Computed values

DFT (PBEsol) run on cubic Si₄C₃Ge in #215, under an applied pressure of 16 GPa finished: density of electronic states g(E) within roughly 0.2 eV on either side of the Fermi level = 0.160 states/eV per atom
DFT (r2SCAN) run on monoclinic SrPb₂OsO₆ in #14 finished: magnetic moment per atom = 0.20 Bohr magnetons per atom
r²SCAN+rVV10 run on monoclinic Tl₃BiO₃ in #11 finished: maximum phonon frequency = 506 cm⁻¹, highest Γ-point LO phonon wavenumber = 506 cm⁻¹
DFT (r2SCAN) run on monoclinic Y₂Fe₂Ga₂C in #12 finished: magnetic moment per atom = 0.00 Bohr magnetons per atom